{"compound": "AsCl5", "space_group": "P4/nmm", "system": "(111) surface", "method": "r2SCAN+rVV10", "remark": "perhaps lowered by a distortion", "γ_surf [J/m2]": 0.1}
{"compound": "La₂Pt₃ZnSi₄", "space_group": "P4̄m2", "method": "r2SCAN", "unscreened intraband plasma energy [eV]": 4.65, "minimum Drude plasma frequency over polarization directions [eV]": 2.58, "lowest plasmon energy ħω_pl [eV]": 15.86, "solar absorptance of an opaque sample [%]": 45, "visible light transmittance of a 10 nm film [%]": 31, "width of the energy range where the principal components of Re ε differ in sign [eV]": 0.00}
{"compound": "Y3Mn2C6", "space_group": "P63/m", "method": "r2SCAN+SOC", "magnetocrystalline anisotropy coefficient [MJ/m³]": -0.28, "magnetic anisotropy energy (MAE) [meV per magnetic atom]": -0.12, "spin contribution to the magnetization [T]": 0.24}
{"compound": "Ca₃Mg₂Cu₂P₄", "space_group": "P3̄m1", "system": "at 600 K", "method": "r2SCAN", "cubic-to-harmonic force ratio in percent at classical thermal displacements": 27, "percent 4-phonon contribution to τ⁻¹ of heat-carrying phonons": 12, "coherences' conductivity κ_C as a percentage of total lattice thermal conductivity": 10}
{"compound": "HfW₂O₈", "space_group": "P3̄m1", "method": "r2SCAN+D3(BJ)", "average volume per atom [A^3/atom]": 16}
{"compound": "La₂Fe₂Ge₂N", "space_group": "C2/m", "method": "r2SCAN", "V_zz at the La nucleus [×10²¹ V/m²]": -3.85, "η of the EFG at La": 0.80, "absolute value of the nuclear quadrupole coupling constant of lanthanum [MHz]": 19.2, "highest La NQR frequency [MHz]": 3.83, "V_zz at the Fe nucleus [×10²¹ V/m²]": -1.56, "η of the EFG at Fe": 0.70}
{"compound": "Sr₅Ru₈O₂₄(O₂)₂(001) surface", "space_group": "P1̄", "method": "r2SCAN", "γ_surf [J/m2]": 0.3}
{"compound": "Sr₂CoPtO₆", "space_group": "P1̄", "method": "r2SCAN+U", "abs(m_spin) on Co (SOC) [μB]": 2.92, "abs(m_spin) on Pt (SOC) [μB]": 0.34, "abs(m_spin) on O (SOC) [μB]": 0.18, "total spin magnetic moment with spin-orbit coupling [μB per formula unit]": 4.70}
{"compound": "Ba₄Se₂IBr", "space_group": "P2/m", "method": "r2SCAN+rVV10", "ε_2^inter(0.5 eV)": 10, "ε_2^inter(0.75 eV)": 3.5, "ε_2^inter(1 eV)": 1.5, "ε_2^inter(1.25 eV)": 0.75, "ε_2^inter(1.5 eV)": 0.54, "ε_2^inter(2 eV)": 0.53}
{"compound": "HgₓMg₁₋ₓTe (x = 0.5)/CdₓMg₁₋ₓTe (x = 0.8125) heterojunction, (001) orientation, at the in-plane lattice constant of CdTe", "method": "HSE06+SOC", "conduction-band offset (Cd₀.₈₁₂₅Mg₀.₁₈₇₅Te minus Hg₀.₅Mg₀.₅Te) [eV]": 0.323, "valence-band offset (Hg₀.₅Mg₀.₅Te minus Cd₀.₈₁₂₅Mg₀.₁₈₇₅Te) [eV]": 0.067, "theoretical band gap of Hg₀.₅Mg₀.₅Te [eV]": 1.164, "theoretical band gap of Cd₀.₈₁₂₅Mg₀.₁₈₇₅Te [eV]": 1.555}
{"compound": "BaBi2O6", "space_group": "Fddd", "method": "r2SCAN", "mean on-site force constant Φ_ii of Ba [N/m]": 78, "mean on-site force constant Φ_ii of Bi [N/m]": 447, "mean on-site force constant Φ_ii of O [N/m]": 167}
{"compound": "Hf₆NiIr₅", "space_group": "Immm", "method": "r2SCAN", "width of the energy range where the principal components of Re ε differ in sign [eV]": 0.00, "mean interband ε″ (800–2500 nm)": 44}
{"compound": "MoS3", "space_group": "Pnma", "system": "+2.4% biaxial strain in the (001) plane, other dimensions held", "method": "LDA", "theoretical band-gap energy [eV]": 0.7}
{"compound": "MgZnGa₆", "space_group": "P4/mmm", "method": "r2SCAN", "ε_2^inter(3 eV)": 6.1, "ε_2^inter(5 eV)": 1.2}
{"compound": "CaAgZn", "space_group": "Pnma", "method": "r2SCAN", "ω_p [eV]": 5.09, "RMS Fermi velocity [×10⁵ m/s]": 6.22, "ρ·λ [×10⁻¹⁶ Ω m²]": 12.8, "minimum plasma frequency [eV]": 4.43, "largest principal plasma frequency [eV]": 5.90, "figure of merit ρλ along the optimal transport axis [×10⁻¹⁶ Ω m²]": 9.74}
{"compound": "amorphous Si-C-N (13 at.% C and 9 at.% N, balance Si, 2.483 g/cc)", "method": "r2SCAN+rVV10", "remark": "a learned potential made the glass", "scalar pressure P [GPa]": -2.4}